PbMgZn2Se2Te2 (space group Cm) | DFT-HSE06 | unit cell volume: 441.4 Å³ | number of atoms in the cell: 16
yttrium copper antimonide YCu3Sb2 (space group P-3m1) | PET-OMAD-S (machine-learned potential) | unit cell volume: 110.1 Å³ | number of formula units Z: 1 | volume per atom: 18.35 Å³
ScIrSbTe5 (space group P1) | r2SCAN+rVV10 | unit cell volume (80 atoms): 2266 Å³
La2As (space group I4/mmm) | DFT-PBEsol | unit cell volume: 330.8 Å³ | number of formula units Z: 4
GaB3P4 (space group Cm) | PET-MAD-S 1.6 (machine-learned potential) | unit cell volume (16 atoms): 216.3 Å³
intermetallic PdTlPb (space group Fmmm) | DFT-r2SCAN | unit cell volume: 554.9 Å³ | number of formula units Z: 8
Br1 I1 Tl1 (space group I4/mmm) | r2SCAN+rVV10 | unit cell volume (12 atoms): 458.4 Å³
Sr2LaN2 (space group R-3m) | rev-vdW-DF2 | unit cell volume (hexagonal axes, 15 atoms): 367.8 Å³
C1 Ge1 Si2 (space group P63mc) | PBE+D3(BJ) | unit cell volume: 121.0 Å³ | number of atoms in the cell: 8
intermetallic Nb3Cu2 (space group I4/mmm) | DFT-r2SCAN | unit cell volume: 156.4 Å³ | number of formula units Z: 2
SnSiO4 (space group Cmmm) | PBE+D3 | unit cell volume: 123.7 Å³ | number of formula units Z: 2
Cd3 S1 Te2 (space group Imm2) | DFT-r2SCAN | unit cell volume: 379.5 Å³ | number of formula units Z: 2
O4 Si1 Ti1 (space group Fmmm) | DFT-PBEsol | unit cell volume (48 atoms): 1014 Å³ | volume per atom: 21.12 Å³
Sr2MnHgO2Se2 (space group Cm) | DFT-r2SCAN | unit cell volume (Z = 2): 358.4 Å³
calcium titanium sulfide Ca2TiS4 (space group Pnma) | r2SCAN+rVV10 | unit cell volume: 712.0 Å³ | number of atoms in the cell: 28 | volume per atom: 25.43 Å³
Cr2Mn3Al (space group P4/mmm) | DFT-r2SCAN | unit cell volume: 67.30 Å³ | number of atoms in the cell: 6
In2Al3P2As3 (space group Cm) | PET-OMAD-S (machine-learned potential) | unit cell volume: 475.4 Å³ | number of formula units Z: 2
zincblende BeS | PET-OMat (a learned potential that was trained on PBE), at its own relaxed structure and not DFT's | unit cell volume: 116.0 Å³ | number of atoms in the cell: 8 | volume per atom: 14.50 Å³
Br1 Ca2 H3 (space group P-3m1) | DFT-r2SCAN | unit cell volume (6 atoms): 89.94 Å³
lanthanum zinc phosphide La4Zn5P (space group P-3m1) | DFT-r2SCAN | unit cell volume (Z = 2): 512.0 Å³
FeIr (space group R-3m) | DFT-PBEsol | unit cell volume (hexagonal axes, 6 atoms): 76.84 Å³
Al1 Ge2 Pb1 Ti4 (space group P2/m) | DFT-PBEsol | unit cell volume: 147.5 Å³ | number of atoms in the cell: 8
ScTi3N4 (space group Pm-3m) | DFT-PBE | unit cell volume: 80.11 Å³ | number of atoms in the cell: 8 | volume per atom: 10.01 Å³
indium gallium nitride In2Ga3N5 (space group R3m) | DFT-PBEsol | unit cell volume (hexagonal axes): 389.4 Å³ | number of formula units Z: 3
intermetallic CrFe5Ni (space group R3m) | MEAM (force field) | unit cell volume (hexagonal axes, 21 atoms): 246.2 Å³
RbCdBiF6 (space group P312) | DFT-r2SCAN | unit cell volume (9 atoms): 185.7 Å³ | volume per atom: 20.64 Å³
TaPtSe2Te2 (space group Pm) | PBE+D3(BJ) | unit cell volume: 139.2 Å³ | number of atoms in the cell: 6
cesium lead chloride Cs3PbCl7 (space group P4/mbm) | r2SCAN+rVV10 | unit cell volume (Z = 2): 746.9 Å³ | volume per atom: 33.95 Å³
B3 In1 N4 (space group P-43m) | DFT-PBEsol | unit cell volume (8 atoms): 63.72 Å³
gallium aluminum bismuth antimonide Ga3Al2Bi3Sb2 (space group C2) | PET-OMat-S (machine-learned potential) | unit cell volume (Z = 2): 643.6 Å³ | volume per atom: 32.18 Å³
Sb1 Te2 Tl1 (space group R-3m) | r2SCAN+rVV10 | unit cell volume (hexagonal axes): 401.4 Å³ | number of formula units Z: 3 | volume per atom: 33.45 Å³
C (space group Fd-3m) | RPBE | unit cell volume: 46.22 Å³ | number of atoms in the cell: 8